[r2SCAN] Sr2CaCu2O4Cl2 (I4/mmm): energy above hull (E_hull) = 4 meV atom⁻¹, atomisation energy per atom = 4.74 eV per atom, ρ = 4.67 g/cm3
[r2SCAN] Cs2SrSnO3 (P21/m): ρ = 4.88 g/cm3, decomposition energy (negative if stable) = -11 meV atom⁻¹, atomisation energy per atom = 4.08 eV per atom